Formula	System	Functional	Remark	Result
glassy Te–O (33.3 at.% Te and 66.7 at.% O)	H-on-O substitution, mean over sites, Fermi level at the valence band's top, against H2 molecules and O2 molecules	HSE06	this method failed its lab check; a learned potential made the glass	formation energy in charge state +1 0.08 eV; formation energy in charge state 0 2.94 eV; formation energy in charge state -1 4.74 eV
glassy Ti–O (33.3 at.% Ti and 66.7 at.% O)	Ca in an interstitial position, mean over sites, Fermi level at the valence band's top, against fcc Ca	r2SCAN	the same calculation in HSE06 failed its lab check; a learned potential made the glass	formation energy in charge state +2 -9.12 eV; formation energy in charge state +1 -6.35 eV; formation energy in charge state 0 -3.41 eV
glassy La–O (40 at.% La and 60 at.% O)	Fe-on-La substitution, mean over sites, Fermi level at the valence band's top, against bcc Fe and double hcp La	r2SCAN	the same calculation in HSE06 failed its lab check; a learned potential made the glass	formation energy in charge state +1 3.89 eV; formation energy in charge state 0 4.69 eV; formation energy in charge state -1 7.07 eV; formation energy in charge state -2 10.23 eV